DFT results

* SmNiGa4 in No. 63: RPBE N adsorption energy (RPBE) 0.05 eV